- rhombohedral GaCaCl3 (space group R3c, rhombohedral): r2SCAN meta-GGA conventional cell volume (hexagonal axes, 30 atoms) 875.7 Å³
- monoclinic ordered Ge0.25Si0.75O2 (space group P2/m, monoclinic): rigid-ion Morse (force field) conventional cell volume 103.3 Å³, number of atoms in the cell 12, volume per atom 8.606 Å³
- β-CdAu: r2SCAN meta-GGA conventional cell volume 37.69 Å³, number of atoms in the cell 2, volume per atom 18.84 Å³
- CsNa5Bi2 (space group P3m1): SevenNet-l3i5 (machine-learned potential) (remark: doubtful: it relaxed to a cell whose proportions differ from the given one's by over 8%) conventional cell volume 331.9 Å³, number of atoms in the cell 8
- cubic PtLa (space group Fm-3m, cubic): GGA-PBE conventional cell volume 218.7 Å³, number of atoms in the cell 8, volume per atom 27.34 Å³
- trigonal SbSBr (space group P3m1, trigonal): HSE06+D3 conventional cell volume (Z = 1) 86.04 Å³
- trigonal Ni2Au7 (space group P-31m, trigonal): EAM (force field) conventional cell volume 142.4 Å³, number of atoms in the cell 9, volume per atom 15.82 Å³
- tetragonal NiRuSi4 (space group P4/mmm, tetragonal): MACE-MPA-0 (machine-learned potential) (remark: doubtful: it relaxed to a cell whose proportions differ from the given one's by over 8%) conventional cell volume (6 atoms) 86.15 Å³
- hexagonal Fr3P (space group P6_3/mmc, hexagonal): r2SCAN+rVV10 conventional cell volume 384.1 Å³, number of formula units Z 2, volume per atom 48.01 Å³
- orthorhombic Ru3VZr2Si3 (space group Amm2, orthorhombic): GGA-PBEsol conventional cell volume 266.9 Å³, number of atoms in the cell 18
- tetragonal TaAlSr2O6 (space group P4/mmm, tetragonal): PET-OMat-S (machine-learned potential) conventional cell volume (10 atoms) 123.6 Å³
- tetragonal Zn3Mn2V5 (space group P4/nmm, tetragonal): r2SCAN meta-GGA conventional cell volume (Z = 2) 276.8 Å³, volume per atom 13.84 Å³
- La2CoAg (space group R-3m): PET-OMat-S (machine-learned potential) conventional cell volume (hexagonal axes) 329.4 Å³, number of atoms in the cell 12, volume per atom 27.45 Å³
- tetragonal Zn2Eu3Ba (space group P4mm, tetragonal): HSE06 hybrid DFT conventional cell volume (Z = 1) 225.5 Å³
- orthorhombic CoSiTe4 (space group Cmcm, orthorhombic): r2SCAN+rVV10 conventional cell volume (24 atoms) 611.5 Å³, volume per atom 25.48 Å³
- monoclinic Na2SiO3 (space group Cc, monoclinic): r2SCAN meta-GGA conventional cell volume (24 atoms) 298.1 Å³
- hexagonal NiPdSi (space group P-62m, hexagonal): GGA-PBE conventional cell volume 115.0 Å³, number of formula units Z 3
- MgZn4O5 (space group I4/mmm): GGA-PBEsol conventional cell volume 192.7 Å³, number of atoms in the cell 20
- C14H26N4O8S (space group P1): r2SCAN+rVV10 conventional cell volume 462.2 Å³, number of atoms in the cell 53, volume per atom 8.720 Å³
- tetragonal BiNbTi2 (space group P4_2/mmc, tetragonal): DFT-LDA conventional cell volume (Z = 2) 142.1 Å³
- rhombohedral Ti2CN (space group R-3m, rhombohedral): PET-OMAD-S (machine-learned potential) conventional cell volume (hexagonal axes) 229.9 Å³, number of formula units Z 6, volume per atom 9.581 Å³
- zinc-blende SiGe (space group F-43m, cubic): PET-OMAD-S (machine-learned potential) conventional cell volume 169.6 Å³, number of formula units Z 4
- Cd11Zn4PtTe16 (space group I-42m): HSEsol conventional cell volume 2026 Å³, number of atoms in the cell 64
- In2O3 (space group Pmma): MACE-MPA-0 (machine-learned potential) conventional cell volume (10 atoms) 137.9 Å³
- YNiSi3 (space group Cmmm): r2SCAN meta-GGA conventional cell volume 325.0 Å³, number of atoms in the cell 20, volume per atom 16.25 Å³
- CuSbSe2 (space group R-3m): GGA-PBEsol conventional cell volume (hexagonal axes, Z = 3) 246.7 Å³, volume per atom 20.56 Å³
- tetragonal Au7MgCa2 (space group P-4m2, tetragonal): r2SCAN meta-GGA conventional cell volume (10 atoms) 212.2 Å³
- trigonal AlMgTlCl6 (space group P312, trigonal): r2SCAN+rVV10 conventional cell volume 239.1 Å³, number of atoms in the cell 9, volume per atom 26.57 Å³
- TiVSe2Te2 (space group Pm): PBE+D3(BJ) conventional cell volume (Z = 1) 133.1 Å³
- orthorhombic ordered W0.75Mo0.25Se2 (space group Pmm2, orthorhombic): rev-vdW-DF2 conventional cell volume 247.1 Å³, number of atoms in the cell 12
- tetragonal Al4Hf2La (space group I4/mmm, tetragonal): TPSS conventional cell volume (Z = 2) 291.1 Å³, volume per atom 20.80 Å³
- hexagonal Zn2CuY3Mg3 (space group P-62m, hexagonal): GGA-PBEsol conventional cell volume (Z = 1) 194.2 Å³